NbOBr2Cl (C2) by vdW-DF3-opt2 -> calculated difference between the minimum direct gap and the fundamental band gap of the freestanding monolayer 0.02 eV, isolated-layer ionization energy IE (work function if metallic) 7.11 eV, ΔE_vac across an isolated layer 0.00 eV, calculated band gap increase from bulk to freestanding monolayer 0.01 eV, 2D magnetization M2D of a freestanding layer 0 μB per nm²
As1 O3 Sb1 (P2₁/c, #14), orbitals: As O Sb by r2SCAN+D4 -> calculated difference between the minimum direct gap and the fundamental band gap of the freestanding monolayer 0.16 eV, isolated-layer ionization energy IE (work function if metallic) 5.79 eV, ΔE_vac across an isolated layer 0.00 eV, calculated band gap increase from bulk to freestanding monolayer 0.64 eV, 2D magnetization M2D of a freestanding layer 0 μB per nm²
Se1 Te3 W2 (R3m, #160) by r2SCAN+rVV10 -> calculated difference between the minimum direct gap and the fundamental band gap of the freestanding monolayer 0.00 eV, isolated-layer ionization energy IE (work function if metallic) 4.93 eV, ΔE_vac across an isolated layer 0.00 eV, calculated band gap increase from bulk to freestanding monolayer 0.15 eV, 2D magnetization M2D of a freestanding layer 0 μB per nm²
I3 Y1 (R3̄, #148) by r2SCAN+rVV10 -> calculated difference between the minimum direct gap and the fundamental band gap of the freestanding monolayer 0.09 eV, isolated-layer ionization energy IE (work function if metallic) 6.84 eV, ΔE_vac across an isolated layer 0.00 eV, calculated band gap increase from bulk to freestanding monolayer 0.24 eV, 2D magnetization M2D of a freestanding layer 0 μB per nm²
As1 Sb1 Te4 (P2₁, #4) by r2SCAN+rVV10 -> calculated difference between the minimum direct gap and the fundamental band gap of the freestanding monolayer 0.00 eV, isolated-layer ionization energy IE (work function if metallic) 4.49 eV, ΔE_vac across an isolated layer 0.00 eV, calculated band gap increase from bulk to freestanding monolayer 0.78 eV, 2D magnetization M2D of a freestanding layer 0 μB per nm²
Mg2(BH4)F3 (R-3), orbitals: B F H Mg by r2SCAN+rVV10 -> calculated difference between the minimum direct gap and the fundamental band gap of the freestanding monolayer 0.00 eV, isolated-layer ionization energy IE (work function if metallic) 9.59 eV, ΔE_vac across an isolated layer 0.00 eV, calculated band gap increase from bulk to freestanding monolayer 0.38 eV, 2D magnetization M2D of a freestanding layer 0 μB per nm²